Simulation summary

PET-OMat-S (machine-learned potential) predicts that hcp cobalt (under +4.5% shear between [1-100] and [0001]) has a lowest ω_opt(Γ) (< 0 if imaginary) of 147.4 cm^-1.

HSEsol gives tetragonal CuZrGeSi (P4/nmm) a lowest ω_opt(Γ) (< 0 if imaginary) of 105.5 cm^-1.

MACE-MPA-0 (machine-learned potential) predicts that orthorhombic W2VTiN4 (Pmm2) has a lowest ω_opt(Γ) (< 0 if imaginary) of 103.2 cm^-1.

DFT (PBEsol) predicts that monoclinic Pt2Sn2S7Te (Cm) (under +3.6% shear between [001] and [010]) has a lowest ω_opt(Γ) (< 0 if imaginary) of 65.65 cm^-1.

rev-vdW-DF2 predicts that fluorite-type PtAl2 (Fm-3m) (-2.4% uniaxial strain along [111]) has a lowest ω_opt(Γ) (< 0 if imaginary) of 231.6 cm^-1.

PET-OMat-S (machine-learned potential) predicts that rhombohedral Ag4BaAs2 (R-3m) has a lowest ω_opt(Γ) (< 0 if imaginary) of 39.08 cm^-1.

DFT-LDA predicts that orthorhombic GaInB2Sb4 (Amm2) has a lowest ω_opt(Γ) (< 0 if imaginary) of 27.60 cm^-1.

EAM (force field) gives Au4Ag3 (I4/mmm) a lowest ω_opt(Γ) (< 0 if imaginary) of 33.81 cm^-1.

PET-MAD-S 1.6 (machine-learned potential) gives tetragonal PtBa2Se (P4/mmm) a lowest ω_opt(Γ) (< 0 if imaginary) of 42.44 cm^-1, a Tr(κL)/3 at 300 K of 3.457 W m⁻¹ K⁻¹, a lattice thermal conductivity perpendicular to the c axis at 300 K of 3.771 W m⁻¹ K⁻¹, a lattice thermal conductivity κL along c at 300 K of 2.830 W m⁻¹ K⁻¹ and a Tr(κL)/3 at 300 K with zero isotopic mass variance of 3.494 W m⁻¹ K⁻¹.

Stillinger-Weber (force field) predicts that trigonal Zn4HgCdTe6 (P3m1) has a lowest ω_opt(Γ) (< 0 if imaginary) of 23.56 cm^-1.

DFT-LDA predicts that tetragonal Ni2ZrZn (P4/mmm) has a lowest ω_opt(Γ) (< 0 if imaginary) of 134.1 cm^-1.

HSE06 hybrid DFT gives trigonal Al2WNb3C2 (P3m1) a lowest ω_opt(Γ) (< 0 if imaginary) of 79.62 cm^-1.

DFT (PBEsol) predicts that MnCoNi4 (Pmm2) (at 10 GPa) has a lowest ω_opt(Γ) (< 0 if imaginary) of 115.1 cm^-1.

r2SCAN meta-GGA gives Ge3Sn (C2/m) (remark: metallic, and in good metals electrons carry most of the heat; the lattice part leaves out scattering by electrons, so may be too high) a lowest ω_opt(Γ) (< 0 if imaginary) of 50.76 cm^-1, a Tr(κL)/3 at 300 K of 26.92 W m⁻¹ K⁻¹ and a Tr(κL)/3 at 300 K with zero isotopic mass variance of 29.18 W m⁻¹ K⁻¹.

r2SCAN meta-GGA predicts that orthorhombic Al2ZrZn3Ir6 (Immm) ((100)-plane biaxial strain: -0.75%) has a lowest ω_opt(Γ) (< 0 if imaginary) of 85.42 cm^-1.

PET-MAD-S 1.6 (machine-learned potential) gives HfTaGaC (P-3m1) (+1% biaxial strain in the (11-20) plane) a lowest ω_opt(Γ) (< 0 if imaginary) of 57.27 cm^-1.